Calculated properties

Calculations on the point defect Cu(i) in lanthanum-oxygen glass (40 at.% La and 60 at.% O) with HSE06 hybrid DFT (remark: this method missed its lab check; a learned potential made the glass) yield a trap level σ over sites (vertical transition +2 → +1, energies from Ev) of 0.33 eV, a trap level σ over sites (vertical transition 0 → +1, energies from Ev) of 0.55 eV, a trap level σ over sites (vertical transition 0 → -1, energies from Ev) of 0.31 eV and a trap level σ over sites (vertical transition -1 → 0, energies from Ev) of 0.29 eV.
With HSE06 hybrid DFT, we obtain for the point defect C(i) in hafnium-silicon-nitrogen-oxygen glass (18.2 at.% Hf, 18.2 at.% Si, 18.2 at.% N and 45.5 at.% O) (remark: this method missed its lab check in oxides; a learned potential made the glass; only 3 of 6 sites gave a value) a trap level σ over sites (vertical transition 0 → -1, energies from Ev) of 0.20 eV and a trap level σ over sites (vertical transition -3 → -2, energies from Ev) of 0.70 eV.